[r2SCAN] W14Os3Ir15 [No. 6]: conventional cell volume = 472.6 Å³, number of atoms in the cell = 32, volume per atom = 14.77 Å³
[PBEsol] SrMgBr2 [R-3m]: unit cell volume (hexagonal axes, Z = 3) = 527.1 Å³
[PBEsol] Ga3AlSbAs3 [Pm]: unit-cell volume = 192.7 Å³, number of atoms in the cell = 8
[r2SCAN] SrAg3Ga [No. 107]: conventional cell volume (10 atoms) = 226.2 Å³
[r2SCAN] CuAu-ordered Ga2AsP: unit-cell volume (4 atoms) = 85.79 Å³
[LDA] GaSBr [No. 59]: unit cell volume (6 atoms) = 131.3 Å³, volume per atom = 21.89 Å³
[SCAN] cubic perovskite KZnF3 [Pm-3m]: unit cell volume = 65.52 Å³, number of atoms in the cell = 5
[r2SCAN] Mg5S3Te2 [Immm]: cell volume = 421.0 Å³, number of formula units Z = 2
[SCAN] InGaPAs [No. 31]: volume of the unit cell = 191.8 Å³, number of atoms in the cell = 8
[EAM (force field)] FeCoPdNi [Pmmm]: volume of the unit cell (4 atoms) = 49.25 Å³, volume per atom = 12.31 Å³
[r2SCAN+U] NiFe2O4 [No. 8]: cell volume V (Z = 6) = 438.5 Å³
[r2SCAN] EuCoGe3 [No. 107]: cell volume V = 180.8 Å³, number of atoms in the cell = 10
[PET-OMAD-S (machine-learned potential)] ZrN [No. 189]: unit cell volume = 76.98 Å³, number of formula units Z = 3
[r2SCAN+U] BaFeH2P3O11 [No. 1]: cell volume (Z = 2) = 424.4 Å³
[r2SCAN+rVV10] KI [No. 221]: conventional cell volume (2 atoms) = 76.12 Å³, volume per atom = 38.06 Å³
[PBEsol] BaAlIn2Ge [No. 44]: unit cell volume = 260.3 Å³, number of atoms in the cell = 10
[r2SCAN] SrIrP [P213]: unit cell volume (12 atoms) = 255.0 Å³
[mBEEF] Cd2SrO3 [No. 164]: volume of the conventional unit cell = 87.71 Å³, number of formula units Z = 1
[PBE] cubic perovskite RbNiF3: cell volume = 70.20 Å³, number of formula units Z = 1
[optB86b-vdW] Hg4AgAl3 [No. 123]: unit-cell volume (8 atoms) = 161.8 Å³
[PET-OMat-S (machine-learned potential)] Tl3VSe4 [No. 217]: unit cell volume = 495.4 Å³, number of formula units Z = 2
[PBE] CrO2Cl2 [No. 42]: unit cell volume = 660.8 Å³, number of formula units Z = 4
[MACE-MPA-0 (machine-learned potential)] ZrNi3Ge2 [No. 194]: unit-cell volume = 165.7 Å³, number of atoms in the cell = 12, volume per atom = 13.81 Å³
[rev-vdW-DF2] AsTeSe2 [No. 1]: unit cell volume (8 atoms) = 238.4 Å³
[r2SCAN] Y3Ni8Ge8 [No. 139]: conventional cell volume = 577.2 Å³, number of formula units Z = 2
[PET-OMAD-S (machine-learned potential)] SnPtS2Te2 [No. 44]: unit cell volume = 610.8 Å³, number of formula units Z = 4, volume per atom = 25.45 Å³
[r2SCAN] K3TeO4F [P-43m]: unit cell volume = 181.5 Å³, number of atoms in the cell = 9, volume per atom = 20.17 Å³
[r2SCAN] La6BO6N3 [No. 63]: volume of the conventional unit cell (Z = 4) = 1007 Å³
[r2SCAN] Ra3AlN3 [No. 176]: cell volume V (14 atoms) = 367.4 Å³, volume per atom = 26.24 Å³
[PBEsol] Sc8SiC5 [No. 82]: unit cell volume (28 atoms) = 393.7 Å³
[r2SCANh] Cu2InBSe4 [No. 82]: unit cell volume (Z = 2) = 328.6 Å³
[HSE06] NiPtAl2 [P4/mmm]: unit cell volume = 52.81 Å³, number of atoms in the cell = 4